Simulation summary

r2SCAN+rVV10 gives SrThAsP (I4_1md) a conventional cell volume (16 atoms) of 449.1 Å³ and a volume per atom of 28.07 Å³.

r2SCAN+rVV10 predicts that Bi2Sn3Te2S4 (R-3m) has a conventional cell volume (hexagonal axes) of 912.4 Å³ and a number of formula units Z of 3.

r2SCAN+rVV10 predicts that Li2Pd2H (P4/mmm) has a conventional cell volume (5 atoms) of 56.65 Å³ and a volume per atom of 11.33 Å³.

HSE06 gives Ba2FeH6 (Fm-3m) a conventional cell volume of 477.2 Å³, a number of atoms in the cell of 36 and a volume per atom of 13.26 Å³.

r2SCAN+D4 gives Al5P3As2 (R3m) a conventional cell volume (hexagonal axes, 30 atoms) of 637.6 Å³.

r²SCAN predicts that Y2Ir3Ga9 (Cmcm) has a conventional cell volume of 924.6 Å³ and a number of atoms in the cell of 56.

HSE06 predicts that GeHfO3 (R3m) has a conventional cell volume (hexagonal axes, 15 atoms) of 208.8 Å³ and a volume per atom of 13.92 Å³.

MACE-MPA-0 (machine-learned potential) gives Pb2BiTaO6 (P4/mmm) a conventional cell volume of 156.3 Å³ and a number of atoms in the cell of 10.

r²SCAN predicts that LaDyTi2O5S2 (Cmmm) has a conventional cell volume of 682.9 Å³, a number of formula units Z of 4 and a volume per atom of 15.52 Å³.

r2SCAN+rVV10 predicts that BaAgTe2S4 (I-42m) has a conventional cell volume of 400.2 Å³, a number of formula units Z of 2 and a volume per atom of 25.01 Å³.

r²SCAN predicts that ZrH (R-3m) has a conventional cell volume (hexagonal axes, Z = 6) of 159.8 Å³.

BEEF-vdW predicts that VNb2WSe8 (Pmm2) has a conventional cell volume of 278.3 Å³, a number of atoms in the cell of 12 and a volume per atom of 23.20 Å³.

TPSS predicts that Hf2CN4 (P-3m1) has a conventional cell volume of 86.43 Å³ and a number of atoms in the cell of 7.

r2SCAN+D3(BJ) gives zinc-blende GaP (F-43m) a conventional cell volume (Z = 4) of 162.4 Å³.

r2SCAN+rVV10 predicts that Fr2SnPoS2 (C2/m) has a conventional cell volume of 983.5 Å³ and a number of formula units Z of 4.

PBEsol gives CdInSbSe (R3m) a conventional cell volume (hexagonal axes, 12 atoms) of 376.8 Å³.